First-principles data

double perovskite DySr2SbO6; r²SCAN; bulk over shear modulus: 1.86; longitudinal sound speed: 6.21 km/s; transverse sound speed: 3.47 km/s; mean sound speed: 3.86 km/s; Debye temperature: 477 K; minimum lattice thermal conductivity: 1.3 W/(m K)
BiSr4SbO (Cmcm, no. 63); r2SCAN+rVV10; bulk over shear modulus: 1.47; longitudinal sound speed: 3.95 km/s; transverse sound speed: 2.36 km/s; mean sound speed: 2.61 km/s; Debye temperature: 249 K; minimum lattice thermal conductivity: 0.49 W/(m K)
Ir3Ni (Pmmm, no. 47); r²SCAN (remark: metallic, and in good metals electrons carry most of the heat); bulk over shear modulus: 1.80; longitudinal sound speed: 5.40 km/s; transverse sound speed: 3.05 km/s; mean sound speed: 3.39 km/s; Debye temperature: 425 K; minimum lattice thermal conductivity: 1.1 W/(m K)
C14H10 (P21, no. 4); r2SCAN+rVV10; bulk over shear modulus: 2.76; longitudinal sound speed: 3.49 km/s; transverse sound speed: 1.73 km/s; mean sound speed: 1.94 km/s; Debye temperature: 274 K; minimum lattice thermal conductivity: 0.87 W/(m K)
Y2BaSi2O7F2 (P-1, no. 2); r²SCAN; bulk over shear modulus: 1.75; longitudinal sound speed: 5.98 km/s; transverse sound speed: 3.40 km/s; mean sound speed: 3.78 km/s; Debye temperature: 474 K; minimum lattice thermal conductivity: 1.3 W/(m K)
zinc silicate (I-42d, no. 122); r²SCAN; bulk over shear modulus: 3.20; longitudinal sound speed: 6.73 km/s; transverse sound speed: 3.16 km/s; mean sound speed: 3.56 km/s; Debye temperature: 472 K; minimum lattice thermal conductivity: 1.4 W/(m K); vs experiment: Zn2SiO4 (willemite, R-3): Debye temperature = 815 K (298 K, calorimetric, effective value from room-temperature heat capacity)
Ru2MnAl (P4/mmm); r²SCAN (remark: metallic, and in good metals electrons carry most of the heat); bulk over shear modulus: 1.65; longitudinal sound speed: 6.63 km/s; transverse sound speed: 3.84 km/s; mean sound speed: 4.26 km/s; Debye temperature: 536 K; minimum lattice thermal conductivity: 1.4 W/(m K)
Al5Pt2Sr (Immm, no. 71); r²SCAN (remark: metallic, and in good metals electrons carry most of the heat); bulk over shear modulus: 1.64; longitudinal sound speed: 4.88 km/s; transverse sound speed: 2.83 km/s; mean sound speed: 3.14 km/s; Debye temperature: 350 K; minimum lattice thermal conductivity: 0.82 W/(m K)
V2Ba3S8 (R-3m, no. 166); r2SCAN+rVV10; bulk over shear modulus: 2.28; longitudinal sound speed: 4.30 km/s; transverse sound speed: 2.26 km/s; mean sound speed: 2.53 km/s; Debye temperature: 255 K; minimum lattice thermal conductivity: 0.56 W/(m K)
AuCaGe (Pnma, no. 62); r²SCAN (remark: metallic, and in good metals electrons carry most of the heat); bulk over shear modulus: 1.78; longitudinal sound speed: 4.00 km/s; transverse sound speed: 2.27 km/s; mean sound speed: 2.52 km/s; Debye temperature: 272 K; minimum lattice thermal conductivity: 0.62 W/(m K)
SrFeZr2N4 (Cmcm); r²SCAN (remark: metallic, and in good metals electrons carry most of the heat); bulk over shear modulus: 1.67; longitudinal sound speed: 7.13 km/s; transverse sound speed: 4.12 km/s; mean sound speed: 4.57 km/s; Debye temperature: 577 K; minimum lattice thermal conductivity: 1.5 W/(m K)
Al2SrC2 (P-3m1, no. 164); r²SCAN; bulk over shear modulus: 1.13; longitudinal sound speed: 8.27 km/s; transverse sound speed: 5.27 km/s; mean sound speed: 5.79 km/s; Debye temperature: 713 K; minimum lattice thermal conductivity: 1.8 W/(m K)
NiCu2F5 (Cmcm, no. 63); r2SCAN+U (remark: metallic, and in good metals electrons carry most of the heat); bulk over shear modulus: 3.89; longitudinal sound speed: 4.75 km/s; transverse sound speed: 2.08 km/s; mean sound speed: 2.35 km/s; Debye temperature: 299 K; minimum lattice thermal conductivity: 0.90 W/(m K)
InCaBaN (Cmcm, no. 63); r2SCAN+rVV10 (remark: metallic, and in good metals electrons carry most of the heat); bulk over shear modulus: 1.73; longitudinal sound speed: 3.76 km/s; transverse sound speed: 2.15 km/s; mean sound speed: 2.39 km/s; Debye temperature: 238 K; minimum lattice thermal conductivity: 0.50 W/(m K)
GaBaF5 (P21, no. 4); r²SCAN; bulk over shear modulus: 2.33; longitudinal sound speed: 4.00 km/s; transverse sound speed: 2.09 km/s; mean sound speed: 2.33 km/s; Debye temperature: 288 K; minimum lattice thermal conductivity: 0.78 W/(m K)
ZnCu2MgLa (I-4m2, no. 119); r²SCAN (remark: metallic, and in good metals electrons carry most of the heat); bulk over shear modulus: 3.36; longitudinal sound speed: 3.97 km/s; transverse sound speed: 1.83 km/s; mean sound speed: 2.06 km/s; Debye temperature: 229 K; minimum lattice thermal conductivity: 0.59 W/(m K)
lanthanum yttrium oxide (Imma, no. 74); r²SCAN; bulk over shear modulus: 2.27; longitudinal sound speed: 6.04 km/s; transverse sound speed: 3.18 km/s; mean sound speed: 3.56 km/s; Debye temperature: 425 K; minimum lattice thermal conductivity: 1.1 W/(m K)
SnInF5 (Immm, no. 71); r²SCAN; bulk over shear modulus: 3.43; longitudinal sound speed: 4.63 km/s; transverse sound speed: 2.12 km/s; mean sound speed: 2.39 km/s; Debye temperature: 272 K; minimum lattice thermal conductivity: 0.72 W/(m K)
In4LaBa3 (P4/mmm, no. 123); r²SCAN (remark: metallic, and in good metals electrons carry most of the heat); bulk over shear modulus: 1.69; longitudinal sound speed: 3.00 km/s; transverse sound speed: 1.73 km/s; mean sound speed: 1.92 km/s; Debye temperature: 171 K; minimum lattice thermal conductivity: 0.32 W/(m K)
Sn4Ir3RhLa2 (P-4m2, no. 115); r²SCAN (remark: metallic, and in good metals electrons carry most of the heat); bulk over shear modulus: 3.69; longitudinal sound speed: 4.08 km/s; transverse sound speed: 1.82 km/s; mean sound speed: 2.05 km/s; Debye temperature: 218 K; minimum lattice thermal conductivity: 0.55 W/(m K)
Ca7Ge2NbN9 (P21/m, no. 11); r²SCAN; bulk over shear modulus: 1.65; longitudinal sound speed: 6.80 km/s; transverse sound speed: 3.94 km/s; mean sound speed: 4.37 km/s; Debye temperature: 533 K; minimum lattice thermal conductivity: 1.4 W/(m K)
Cu2Ca5 (C2/c, no. 15); r²SCAN (remark: metallic, and in good metals electrons carry most of the heat); bulk over shear modulus: 2.41; longitudinal sound speed: 4.07 km/s; transverse sound speed: 2.11 km/s; mean sound speed: 2.36 km/s; Debye temperature: 223 K; minimum lattice thermal conductivity: 0.47 W/(m K)
Bi2Ir2O7 (Fd-3m); r²SCAN (remark: metallic, and in good metals electrons carry most of the heat); bulk over shear modulus: 2.30; longitudinal sound speed: 5.42 km/s; transverse sound speed: 2.84 km/s; mean sound speed: 3.18 km/s; Debye temperature: 407 K; minimum lattice thermal conductivity: 1.1 W/(m K)
In2RuHf6 (P-62m, no. 189); r²SCAN (remark: metallic, and in good metals electrons carry most of the heat); bulk over shear modulus: 2.45; longitudinal sound speed: 3.84 km/s; transverse sound speed: 1.98 km/s; mean sound speed: 2.21 km/s; Debye temperature: 238 K; minimum lattice thermal conductivity: 0.57 W/(m K)